Simulation summary

compound; symmetry; method; result
NbPdSi; Pnma; DFT-PBEsol; "unit cell volume 177.8 Å³; number of formula units Z 4"
Ca₂RhZn; P2₁/m, No. 11; DFT-r2SCAN; "unit cell volume 191.4 Å³; number of formula units Z 2; volume per atom 23.92 Å³"
RbSrCaO₆I; R3, No. 146; r2SCAN+D4; "unit cell volume (hexagonal axes) 480.0 Å³; number of formula units Z 3"
Tl₂SrPb₂Se₄; C2/m, No. 12; r2SCAN+rVV10; "unit cell volume 564.9 Å³; number of formula units Z 2"
FePt; Amm2; OFR2; unit cell volume (Z = 6) 163.8 Å³
BaPuF₅; P4/mmm, No. 123; r2SCAN+U; "unit cell volume 106.0 Å³; number of atoms in the cell 7"
Li₂FeV₃O₁₀; Pm, No. 6; PBE+U; "unit cell volume 209.1 Å³; number of formula units Z 1"
SrPtAu₄; P6̄m2, No. 187; SevenNet-l3i5 (machine-learned potential); unit cell volume (Z = 1) 128.7 Å³
Ca₄HfAs₄; Pnma, No. 62; DFT-r2SCAN; "unit cell volume 965.9 Å³; number of formula units Z 4"
HfPtSe₄; P2/m, No. 10; PBE+D3(BJ); unit cell volume (Z = 1) 134.4 Å³
PtAgCu; P3m1, No. 156; DFT (LDA); unit cell volume (Z = 1) 41.86 Å³
AuZnIn; F4̄3m, No. 216; DFT-r2SCAN; "unit cell volume 250.1 Å³; number of formula units Z 4"
Ti₄Ta₂O₁₃; C2/c, No. 15; r2SCANh; unit cell volume (76 atoms) 817.8 Å³
Li₂P₂S₆; C2/m, No. 12; DFT-r2SCAN; "unit cell volume (Z = 2) 425.0 Å³; volume per atom 21.25 Å³"
KCd₂Mg₂As₃; R3̄m, No. 166; DFT-PBEsol; "unit cell volume (hexagonal axes, Z = 3) 607.9 Å³; volume per atom 25.33 Å³"
Mn₄AsCl₅; I4₁/amd, No. 141; r2SCAN+U; "unit cell volume 888.0 Å³; number of atoms in the cell 40"
pyrochlore lanthanum dititanate; Fd3̄m, No. 227; PET-OMAD-S (machine-learned potential); "unit cell volume 1124 Å³; number of atoms in the cell 88"
MgCdS2; P3m1; PBEsol+D3; "unit cell volume 91.99 Å³; number of formula units Z 1"
Pt₂GaSe₂; P6₃/mmc, No. 194; rev-vdW-DF2; "unit cell volume (10 atoms) 190.1 Å³; volume per atom 19.01 Å³"
B4 magnesium oxide; -; DFT-PBEsol; "unit cell volume 47.33 Å³; number of atoms in the cell 4"
beryllium; P6₃/mmc, No. 194; DFT-PBEsol; "unit cell volume (2 atoms) 15.68 Å³; volume per atom 7.842 Å³"
Rh3Co4Ag; Cm; PET-OMat-S (machine-learned potential); unit cell volume (16 atoms) 209.1 Å³
MnAu9Cu2; P4/mmm; PET-OMat-S (machine-learned potential); unit cell volume (12 atoms) 201.0 Å³
YSc₃O₆; P2₁/m, No. 11; r2SCANh; unit cell volume (Z = 2) 229.0 Å³
In₄PAs₃; P4̄m2, No. 115; r2SCAN-L; "unit cell volume 224.0 Å³; number of formula units Z 1"
Ag₃Cu₂Al₂; R3m, No. 160; DFT-r2SCAN; unit cell volume (hexagonal axes, Z = 3) 318.2 Å³
YTe; P63/mmc; r2SCAN+rVV10; "unit cell volume 117.2 Å³; number of atoms in the cell 4; volume per atom 29.31 Å³"
TaNbBi2O10; Amm2; DFT (LDA); "unit cell volume 497.4 Å³; number of formula units Z 2"
Sr2Gd2Ge2O; I4/mmm; DFT-r2SCAN; "unit cell volume 365.0 Å³; number of atoms in the cell 14"
Cs₂RbTaS₂Se₂; Fmm2, No. 42; PET-OMat-S (machine-learned potential); "unit cell volume 1264 Å³; number of atoms in the cell 32"
bismuth manganite; R3c, No. 161; rev-vdW-DF2; "unit cell volume (hexagonal axes) 366.1 Å³; number of formula units Z 6; volume per atom 12.20 Å³"
Fe₃CoPt₄; C2/m, No. 12; PET-OMat-S (machine-learned potential); unit cell volume (16 atoms) 221.9 Å³